Computed values

Li2MnO2F (C2/m) / r2SCAN+U / unit cell volume 213.1 Å³ / number of atoms in the cell 24